Mn$_3$Co$_3$Ga$_2$ (R3m, rhombohedral) by r2SCAN, harmonic, at constant volume → r²SCAN-calculated harmonic lattice heat capacity C$_v$ at 298 K 182.4 J/(mol K)
BiGaO$_3$ (Pmc2$_1$, orthorhombic) by r2SCAN, harmonic, at constant volume → r²SCAN-calculated harmonic lattice heat capacity C$_v$ at 298 K 99.5 J/(mol K)
PrNi$_4$As$_2$ (P4$_2$/mnm, tetragonal) by r2SCAN, harmonic, at constant volume → r²SCAN-calculated harmonic lattice heat capacity C$_v$ at 298 K 165.2 J/(mol K)
Cs$_2$Mo$_3$Te$_4$ (Pm-3m, cubic) by r2SCAN, harmonic, at constant volume → r²SCAN-calculated harmonic lattice heat capacity C$_v$ at 298 K 214.2 J/(mol K)